Y$_{10}$Mg$_{3}$Ni (P6$_{3}$/mmc, hexagonal) by DFT (r2SCAN) -> resistivity times mean free path along worst axis 41.7 ×10⁻¹⁶ Ω m²
Sc$_{4}$GeSeS$_{2}$ (P2/m, monoclinic) by DFT (r2SCAN) -> resistivity times mean free path along worst axis 21.7 ×10⁻¹⁶ Ω m²
Ba$_{3}$Te$_{2}$Se (P$\bar{3}$m1, trigonal) by r²SCAN+rVV10 shifted to the HSE06 gap -> computed onset above band gap 0.38 eV, onset of direct absorption at 10 per μm 2.95 eV, direct absorption at 589 nm 0.00 per μm, efficiency of an ideal solar cell 0.5 μm thick by direct absorption 7.0 %
C$_{22}$H$_{18}$CuN$_{10}$O$_{14}$S$_{4}$ (P$\bar{1}$, triclinic) by r²SCAN+rVV10 shifted to the HSE06 gap -> computed onset above band gap 0.32 eV, onset of direct absorption at 10 per μm 3.56 eV, direct absorption at 589 nm 0.00 per μm, efficiency of an ideal solar cell 0.5 μm thick by direct absorption 6.0 %
m-ZrO$_{2}$, Ge substituting for Zr neighboring Ca substituting for Zr (Ge$_\text{Zr}$–Ca$_\text{Zr}$) by hybrid DFT (HSE06) (remark: shallow levels aren't counted) -> lowest stable charge -4 e
SrIn2Al2 (I4/mmm) by DFT (r2SCAN) -> reflectance (450 nm) 70 %, reflectance (550 nm) 61 %, reflectance (633 nm) 60 %, reflectance (650 nm) 60 %
PtAu$_{2}$Fe$_{4}$ (Cmmm, orthorhombic) by DFT (PBEsol) -> computed band gap 0.00 eV
Cu$_{8}$As (I4/mmm, tetragonal) by r²SCAN+rVV10 -> shear modulus 48 GPa, Young's modulus 131 GPa
ScTa$_{5}$C$_{5}$ (C2/m, monoclinic) by DFT (r2SCAN) -> mean Bader basin volume (Sc) 8.3 Å³, mean Bader basin volume (Ta) 12.9 Å³, mean Bader basin volume (C) 12.0 Å³
Cu$_{6}$TiNbS$_{8}$ (P$\bar{4}$m2, tetragonal) by DFT (r2SCAN) -> states at the Fermi level 0.62 per eV per atom
Hf2TaCN (R3m) by SCAN+rVV10 -> computed band gap 0.00 eV
Rh2As2SeS (P21) by DFT (r2SCAN) (remark: doubtful) -> hole mass (harmonic mean over directions) 0.392 m_e
Ba$_{3}$SrMo$_{4}$O$_{16}$ (P1, triclinic), electron transport by r²SCAN + spin-orbit coupling -> highest power factor over relaxation time (300 K) 5.7 ×10¹⁰ W/(m K² s)
K2PbZrS4 (P2/m) by r²SCAN+rVV10 -> electrons per atom (filled shells, S 3p) 4.9, band centre from the valence band top (filled shells, S 3p) -2.74 eV
VCoIr$_{6}$ (P4/mmm, tetragonal) by r²SCAN + spin-orbit coupling -> orbital moments (spins along c, Co) 0.108 μB
(1 1 3)-oriented V$_{2}$Rh$_{5}$Ge surface (P4/mmm, tetragonal) by DFT (r2SCAN) -> surface energy 2.16 J/m²
TaCo (Pnma, orthorhombic) by HISS -> density of states within about 0.2 eV of the Fermi level 0.147 states/eV per atom
(0 1 1)-oriented weberite-type Gd$_{3}$NbO$_{7}$ surface (C222$_{1}$, orthorhombic), terminated by O over O and O, from the bulk band edges by DFT (r2SCAN) -> surface electron affinity 3.04 eV
Ti$_{4}$Nb$_{3}$ (I4/mmm, tetragonal) by DFT (r2SCAN) -> plasma frequency 4.15 eV, rms Fermi velocity 3.12 ×10⁵ m/s, resistivity times mean free path 9.56 ×10⁻¹⁶ Ω m², lowest plasma frequency 2.10 eV, highest plasma frequency 4.86 eV, resistivity times mean free path along best axis 6.99 ×10⁻¹⁶ Ω m²
MnAl2Se2S2 (C2) by DFT (r2SCAN) -> shear modulus 22.9 GPa, Young's modulus 58.1 GPa, Poisson ratio 0.27, density 3.35 g/cm³, hydrostatic bulk modulus 42.2 GPa, universal anisotropy index 1.1
La3MnAlSe7 (P63) by r²SCAN+rVV10 (remark: without LO-TO splitting) -> highest zone-center phonon 393 cm⁻¹
Ca2Pt6AsP (Pmmn) by DFT (r2SCAN) -> states at the Fermi level 0.34 per eV per atom
Ba$_{2}$Si$_{3}$O$_{8}$ (P2$_{1}$/c, monoclinic), electron transport by HSE06 + spin-orbit coupling -> highest power factor over relaxation time (300 K) 2.8 ×10¹⁰ W/(m K² s), highest power factor over relaxation time (600 K) 7.9 ×10¹⁰ W/(m K² s), highest power factor over relaxation time (900 K) 12 ×10¹⁰ W/(m K² s)
CaLa3Au2 (Pmc21) by DFT (r2SCAN) -> states at Fermi level with spin-orbit coupling 0.97 per eV per atom